First-principles data

1. Sc4P3S in Cmmm: r2SCAN volume of the conventional unit cell (Z = 2) 296.3 Å³, volume per atom 18.52 Å³
2. RbNa2Sc3Se6 in Cm: r2SCAN volume of the conventional unit cell 603.7 Å³, number of formula units Z 2, volume per atom 25.15 Å³